Calculations on the 2p core orbital of manganese in stannite Cu₂MnSnS₄ (reference: ferromagnetic MnP, in space group 62) with DFT-r2SCAN yield an initial-state shift of -0.66 eV.
Calculations on the 2p core orbital of copper in monoclinic wolframite-type CuWO₄ (reference: copper, in space group 225) with DFT-r2SCAN (remark: Divalent Cu's line probably comes out about 2 eV too low, so even the shift's sign may be wrong) yield an initial-state shift of -0.55 eV.
With DFT-r2SCAN, we obtain for the O 1s core level of Sr6Rh5O15 (space group R32) (reference: IrO2, in space group 136) an initial-state shift of -1.48 eV.